formula; symmetry; method; absorption cross section per particle volume (C_abs/V) for a small sphere immersed in water, 400 to 700 nm [μm²/μm³]; absorption cross section per particle volume (C_abs/V) for a small sphere immersed in water, 700 to 1350 nm [μm²/μm³]
Y2ScIn; P4/mmm, no. 123; r2SCAN; 25; 5.1
Sc2Ni3IrSi4; P-4m2, no. 115; r2SCAN; 15; 6.5
kagome FeSn; P6/mmm; r2SCAN; 21; 5.7
Ca2PtCuAl4; Amm2, no. 38; r2SCAN; 18; 6.8
Ce2VWN6; P21/c, no. 14; r2SCAN; 14; 4.4
Fe3Ni3Rh2; Pmmm, no. 47; r2SCAN; 11; 4.1
MgIn5Ga; P4/mmm, no. 123; r2SCAN; 4.8; 1.4
Hf2Co2Al; Immm, no. 71; r2SCAN; 14; 4.8